Simulation summary

intermetallic CsRbGa₆ in Cm, #8 by PBEsol -> volume of the conventional unit cell 1209 Å³, number of formula units Z 6
rock salt potassium bromide in Fm3̄m, #225 by PBE -> cell volume V 301.3 Å³, number of atoms in the cell 8
In₄PSb₃ in Amm2, #38 by WC -> unit cell volume 523.5 Å³, number of formula units Z 2, volume per atom 32.72 Å³
titanium nickel antimonide (TiNiSb) in F4̄3m, #216 by r2SCAN+D4 -> volume of the conventional unit cell (Z = 4) 204.7 Å³
Ga₃Li₃As₄O₁₂ in I4̄3d, #220 by r2SCAN -> unit-cell volume (Z = 4) 1346 Å³
Co4S3OCl4 in P3m1 by rVV10 -> cell volume (Z = 1) 202.4 Å³
TiNbMn2 in Fm-3m by r2SCAN -> volume of the conventional unit cell 219.0 Å³, number of atoms in the cell 16, volume per atom 13.69 Å³
CdGeTeO₆ in P312, #149 by MS0 -> conventional cell volume 109.0 Å³, number of formula units Z 1
GeSi4As in R-3m by r2SCAN+D4 -> volume of the unit cell (hexagonal axes) 724.0 Å³, number of atoms in the cell 36, volume per atom 20.11 Å³
niobium platinum sulfide (NbPt₃S₈) in P3̄m1, #164 by r2SCAN+D3(BJ) -> volume of the unit cell (Z = 1) 228.2 Å³
tantalum vanadium oxide (Ta₃VO₁₀) in Pm, #6 by PBE -> volume of the conventional unit cell 192.3 Å³, number of atoms in the cell 14
intermetallic TaIn₃ in I4/mmm, #139 by r2SCAN -> conventional cell volume (8 atoms) 165.4 Å³
α-vanadium(V) oxide in Pmmn, #59 by PET-MAD-S 1.6 (machine-learned potential) -> unit cell volume 181.4 Å³, number of atoms in the cell 14
intermetallic Au₅Cd in P6̄2m, #189 by PBEsol -> unit cell volume 105.1 Å³, number of formula units Z 1, volume per atom 17.52 Å³
intermetallic SrCaSn in Pnma, #62 by HSE06 -> cell volume V (Z = 4) 423.1 Å³
epsilon-FeO(OH) in Pmn21 by r2SCAN+U+rVV10 -> unit cell volume 65.92 Å³, number of formula units Z 2
SrCaSi2P4 in I-4 by r2SCAN+rVV10 -> unit cell volume (16 atoms) 352.5 Å³
CaSrAgGa in F-43m by r2SCAN -> cell volume (16 atoms) 433.5 Å³
HfSiO4 in I41md by MACE-MPA-0 (machine-learned potential) -> cell volume V 247.2 Å³, number of atoms in the cell 24
titanium niobium tantalum carbide (Ti₂NbTa₂C₅) in R3m, #160 by LDA -> unit cell volume (hexagonal axes, Z = 3) 311.9 Å³
ordered YSc₃Sb₀.₅As₃.₅ in Imm2, #44 by MS-B86bl -> cell volume V 718.2 Å³, number of atoms in the cell 32
GaZn₂O₂N in Cmc2₁, #36 by HSE06 -> volume of the unit cell (24 atoms) 283.0 Å³
Ga₂STe₂ in Cm, #8 by r2SCAN -> cell volume (Z = 2) 291.7 Å³, volume per atom 29.17 Å³
Ba2PtGe in R3m by r2SCAN+rVV10 -> unit-cell volume (hexagonal axes) 458.0 Å³, number of formula units Z 3
Pb6UO12 in R3 by r2SCAN -> volume of the unit cell (hexagonal axes) 894.3 Å³, number of formula units Z 3
intermetallic LaAl in Cmcm, #63 by PET-OMat-S (machine-learned potential) -> volume of the conventional unit cell 235.4 Å³, number of formula units Z 4
intermetallic Zr₂Ni₄InGa in P3̄m1, #164 by r2SCAN -> unit cell volume 121.3 Å³, number of formula units Z 1
rock salt lithium bromide in Fm3̄m, #225 by PBE -> conventional cell volume (Z = 4) 167.0 Å³, volume per atom 20.87 Å³
IrBe3 in I4/mmm by PBEsol -> volume of the unit cell (Z = 2) 76.16 Å³
cesium bismuth sulfide (CsBi₅S₈) in C2/m, #12 by r2SCAN+rVV10 -> unit cell volume (28 atoms) 801.9 Å³
sodium plutonium chloride (NaPuCl₆) in Fm3̄m, #225 by r2SCAN+U -> unit-cell volume 1207 Å³, number of formula units Z 4, volume per atom 37.72 Å³
ordered Cd₀.₂₅Hg₀.₂₅Zn₀.₅S in P3m1, #156 by PBEsol -> unit-cell volume 353.2 Å³, number of atoms in the cell 16, volume per atom 22.08 Å³